Simulation summary

Task: estimate the LDA result for H4 Mg3 Se5 [P-3m1].
Answer: conventional cell volume 208.9 Å³, number of atoms in the cell 12 and volume per atom 17.41 Å³